1. monoclinic Ge1 S4 Se2 Sn2 in C2/m, #12: r2SCAN+D3(BJ) volume of the unit cell 415.9 Å³, number of atoms in the cell 18
2. monoclinic Ag2 Cu1 Se1 in C2/m, #12: LDA+U cell volume 267.3 Å³, number of atoms in the cell 16
3. BiCu2InSe4 in I-42m: r2SCAN+rVV10 volume of the conventional unit cell (16 atoms) 412.8 Å³
4. monoclinic Bi2 Ti3 Zr2 in C2/m, #12: r²SCAN volume of the conventional unit cell 305.1 Å³, number of atoms in the cell 14
5. orthorhombic Ca1 F4 H2 in Fddd, #70: HSE unit-cell volume (56 atoms) 605.7 Å³
6. orthorhombic Al5 La1 Ru2 in Immm, #71: r²SCAN volume of the unit cell 291.4 Å³, number of formula units Z 2, volume per atom 18.21 Å³
7. TaVO4 in Cmmm: r²SCAN unit cell volume (12 atoms) 132.7 Å³
8. orthorhombic Ag3 Pt5 in Cmmm, #65: EAM (force field) unit cell volume 242.5 Å³, number of atoms in the cell 16